Simulation summary

intermetallic Co3PtAl4 (P4/mmm, #123) by r²SCAN => energy above hull 33 meV/atom, cohesive energy 4.93 eV/atom, states at Fermi level 0.24 per eV per atom, unenhanced Sommerfeld coefficient 4.56 mJ/(mol K²), density 8.15 g/cm³, formation energy with spin-orbit coupling -0.640 eV/atom
MgLaNi2P2 (magnesium lanthanum nickel phosphide) (P-3m1, #164) by PBEsol+DMFT => electronic heat capacity coefficient γ 8.178 mJ/(mol K²)
Zr2TiO6 (Pbcn) by PET-MAD, harmonic, at constant volume, on a structure that the potential relaxed and DFT didn't => harmonic heat capacity at 298 K by a learned potential 168.3 J/(mol K)
AsCSc2 (P63/mmc, #194) by r²SCAN => energy above hull 122 meV/atom, cohesive energy 5.61 eV/atom, states at Fermi level 0.24 per eV per atom, unenhanced Sommerfeld coefficient 2.32 mJ/(mol K²), density 4.51 g/cm³
Sr2ZnBiAs (strontium zinc bismuth arsenide) (P21/m, #11) by r²SCAN+rVV10 => vibrational entropy (50 K) 41.0 J/(mol K), vibrational entropy (100 K) 98.0 J/(mol K), vibrational entropy (200 K) 174.0 J/(mol K), vibrational entropy (298 K) 221.5 J/(mol K), vibrational entropy (600 K) 307.5 J/(mol K), vibrational entropy (1000 K) 371.0 J/(mol K)
intermetallic Y3Pt2Sn3 (Cmcm, #63) by r²SCAN => energy above hull 20 meV/atom, cohesive energy 5.27 eV/atom, states at Fermi level 0.29 per eV per atom, unenhanced Sommerfeld coefficient 5.44 mJ/(mol K²), density 8.99 g/cm³, formation energy with spin-orbit coupling -1.070 eV/atom
BaPd2Si (barium palladium silicide) (R-3m, #166) by PBEsol+DMFT => electronic heat capacity coefficient γ 5.256 mJ/(mol K²)
AlAsSe3 (C2/m, #12) by r²SCAN+rVV10 => isochoric heat capacity (50 K) 42.5 J/(mol K), isochoric heat capacity (100 K) 77.0 J/(mol K), isochoric heat capacity (200 K) 106.5 J/(mol K), isochoric heat capacity (298 K) 115.5 J/(mol K), isochoric heat capacity (600 K) 122.5 J/(mol K), isochoric heat capacity (1000 K) 124.0 J/(mol K)
RuIr2Co2 (R-3m) by PBEsol+DMFT => electronic heat capacity coefficient γ 33.300 mJ/(mol K²)
Y5ZnSi2 (yttrium zinc silicide) (I4/mcm, #140) by r²SCAN => energy above hull 44 meV/atom, cohesive energy 4.51 eV/atom, states at Fermi level 0.70 per eV per atom, unenhanced Sommerfeld coefficient 13.28 mJ/(mol K²), density 4.69 g/cm³
ordered Hf0.5Ti0.5Ta7 (Cmmm, #65) by r²SCAN => energy above hull 58 meV/atom, cohesive energy 7.60 eV/atom, states at Fermi level 1.36 per eV per atom, unenhanced Sommerfeld coefficient 25.76 mJ/(mol K²), density 15.74 g/cm³, formation energy with spin-orbit coupling 0.046 eV/atom
Ti3Ni2Si3 (titanium nickel silicide) (Cmcm, #63) by r²SCAN => energy above hull 34 meV/atom, cohesive energy 5.48 eV/atom, states at Fermi level 0.54 per eV per atom, unenhanced Sommerfeld coefficient 10.08 mJ/(mol K²), density 5.29 g/cm³
CaZn3S4 (calcium zinc sulfide) (Pmn21, #31) by PET-MAD, harmonic, at constant volume, on a structure that the potential relaxed and DFT didn't => harmonic heat capacity at 298 K by a learned potential 181.6 J/(mol K)
intermetallic MoCo3 (R-3m, #166), on the lattice of TaCo3 by PBEsol+DMFT => electronic heat capacity coefficient γ 19.680 mJ/(mol K²)
Ni2RhSe4 (nickel rhodium selenide) (Imma, #74) by r²SCAN => energy above hull 0.0 meV/atom, cohesive energy 3.98 eV/atom, states at Fermi level 0.48 per eV per atom, unenhanced Sommerfeld coefficient 7.91 mJ/(mol K²), density 6.97 g/cm³
wurtz-stannite copper zinc silicon sulfide (Cu2ZnSiS4) by r²SCAN => isochoric heat capacity (50 K) 44.8 J/(mol K), isochoric heat capacity (100 K) 96.0 J/(mol K), isochoric heat capacity (200 K) 152.8 J/(mol K), isochoric heat capacity (298 K) 174.4 J/(mol K), isochoric heat capacity (600 K) 192.8 J/(mol K), isochoric heat capacity (1000 K) 196.8 J/(mol K)
intermetallic ZrPdAl2 (Pnma, #62) by r²SCAN => energy above hull 50 meV/atom, cohesive energy 4.99 eV/atom, states at Fermi level 0.16 per eV per atom, unenhanced Sommerfeld coefficient 1.52 mJ/(mol K²), density 6.17 g/cm³
MnTaMoO6 (manganese tantalum molybdenum oxide) (P42nm, #102) by r²SCAN+U => vibrational entropy (50 K) 10.8 J/(mol K), vibrational entropy (100 K) 41.4 J/(mol K), vibrational entropy (200 K) 112.5 J/(mol K), vibrational entropy (298 K) 173.7 J/(mol K), vibrational entropy (600 K) 308.7 J/(mol K), vibrational entropy (1000 K) 418.5 J/(mol K)
GeRuSiY2 (C2/m, #12) by r²SCAN => energy above hull 119 meV/atom, cohesive energy 5.47 eV/atom, states at Fermi level 0.49 per eV per atom, unenhanced Sommerfeld coefficient 5.80 mJ/(mol K²), density 6.21 g/cm³
tetragonal rutile vanadium dioxide (VO2), +0.75% shear strain between [110] and [001] by PBEsol+DMFT => electronic heat capacity coefficient γ 21.126 mJ/(mol K²)
ordered IrCoSi0.75Ge0.25 (Pm, #6) by PBEsol+DMFT => electronic heat capacity coefficient γ 10.191 mJ/(mol K²)
V2MoSi (vanadium molybdenum silicide) (P42/mmc, #131) by PBEsol+DMFT => electronic heat capacity coefficient γ 6.296 mJ/(mol K²)
intermetallic Cu7GaAl4 (P-1, #2) by r²SCAN => energy above hull 38 meV/atom, cohesive energy 3.88 eV/atom, states at Fermi level 0.19 per eV per atom, unenhanced Sommerfeld coefficient 5.4 mJ/(mol K²), density 6.78 g/cm³
intermetallic TaCoNi2 (Pmmn, #59), double counting: fixed, bands: r2scan, kelvin: 600 by r²SCAN+DMFT at 600 K with a fixed double counting => magnetic ions' share of the states at the poorer edge of the gap by DMFT, taken as 0 if there is no gap or a wide band sets it 0.00 %, electronic heat capacity coefficient by DMFT 5.44 mJ/(mol K²)